First-principles data

Task: estimate the DFT-HSE06 result for triclinic Al2 K2 S1 Se3 (P1, no. 1) (remark: doubtful: it includes the strain energy of another functional's geometry).
Answer: energy of mixing from KAlS2 and KAlSe2 in the C2 structure 4.203 meV/atom